Task: estimate the DFT (r2SCAN) result for fluorite-type CoSi2 [Fm-3m].
Answer: net magnetization 0.00 μB/atom

Q: What does DFT (r2SCAN) give for BaAg6O8Cl [Fm-3m]?
A: The net magnetization is 0.00 μB/atom.

Task: estimate the r2SCAN+rVV10 result for orthorhombic Cs3AuSn4 [Pmmn].
Answer: net magnetization 0.00 μB/atom

Task: estimate the r2SCAN+rVV10 result for orthorhombic InZrCl4F [Pmmn].
Answer: net magnetization 0.00 μB/atom

Task: estimate the DFT (r2SCAN) result for rhombohedral TiIn3O6 [R3].
Answer: net magnetization 0.06 μB/atom

Q: What does DFT (r2SCAN) give for tetragonal MnH2 [P41212]?
A: The net magnetization is 0.00 μB/atom.

Q: What does DFT (r2SCAN) give for alpha-Sr2P2O7?
A: The net magnetization is 0.00 μB/atom.

Q: What does r2SCAN+rVV10 give for KLi2ZrP2 [P-3m1]?
A: The net magnetization is 0.00 μB/atom.

Q: What does DFT (r2SCAN) give for tetragonal Ba2PdAl7 [P4mm]?
A: The net magnetization is 0.00 μB/atom.

Task: estimate the DFT (r2SCAN) result for Sb2S3 [C2/m].
Answer: net magnetization 0.00 μB/atom

Task: estimate the DFT (r2SCAN) result for Na3BS3 [C2/c].
Answer: net magnetization 0.00 μB/atom

Q: What does DFT (r2SCAN) give for tetragonal ScAu2 [I4/mmm]?
A: The net magnetization is 0.00 μB/atom.

Q: What does r2SCANh give for cubic Ti2MoGa [Fm-3m]?
A: The net magnetization is 0.00 μB/atom.

Task: estimate the rev-vdW-DF2 result for monoclinic TlCaSbTe3 [C2/m].
Answer: net magnetization 0.00 μB/atom

Q: What does DFT (r2SCAN) give for rhombohedral TlNbWO6 [R3m]?
A: The net magnetization is 0.00 μB/atom.

Task: estimate the r2SCAN+rVV10 result for monoclinic Ni(OH)2 [Cm].
Answer: net magnetization 0.00 μB/atom

Q: What does DFT (r2SCAN) give for tetragonal Ti2InH2 [I4/mmm]?
A: The net magnetization is 0.00 μB/atom.

Q: What does r2SCANh give for cubic CuB6S3 [F4132]?
A: The net magnetization is 0.00 μB/atom.

Q: What does DFT (r2SCAN) give for tetragonal MnAgAs [P4/nmm]?
A: The net magnetization is 0.00 μB/atom.

Q: What does DFT (r2SCAN) give for hexagonal W2Cr7Os3C8 [P-6m2]?
A: The net magnetization is 0.00 μB/atom.

Q: What does r2SCAN+rVV10 give for tetragonal Cs2SrBr2Cl2 [I4/mmm]?
A: The net magnetization is 0.00 μB/atom.

Q: What does DFT-PBE give for orthorhombic SrSnTe2 [P212121]?
A: The net magnetization is 0.00 μB/atom.

Task: estimate the DFT (r2SCAN) result for theta-CuGa2.
Answer: net magnetization 0.00 μB/atom

Q: What does r2SCAN+rVV10 give for LiBa2Sb3 [I4mm]?
A: The net magnetization is 0.00 μB/atom.